DFT results

According to r2SCAN+rVV10, TaB₂(0001) on SiS₂(100) (remark: this method failed a lab check: work of separation) has a work of interfacial separation of 2.20 J/m2.
According to r2SCAN+rVV10, PtSb(10-10) on LiI(100) (remark: this method failed a lab check: work of separation) has a work of interfacial separation of 0.28 J/m2.
According to r2SCAN+rVV10, Pm-3m PrCd(110) on Fm-3m Ca(110) has a work of interfacial separation of 1.44 J/m2, a shortest film–substrate distance of 3.22 Å and a work function difference (PrCd minus Ca) of 0.448 eV.
At the r2SCAN+rVV10 level, Pm-3m Sr3SnO(100) on P63mc Ru7B3(10-10), fit 2 shows a work of interfacial separation of 2.34 J/m2, a shortest film–substrate distance of 2.40 Å and a work function difference (Sr₃SnO minus Ru₇B₃) of -1.46 eV.